AsGaIn2P2 (space group Immm) by WC => density of states within about 0.2 eV of the Fermi energy 0.540 states/eV per atom
B19 NbPt, +5.4% shear strain between [010] and [001] by AM05 => density of states within about 0.2 eV of the Fermi energy 0.871 states/eV per atom, ⟨vF⟩ 3.942 10⁵ m/s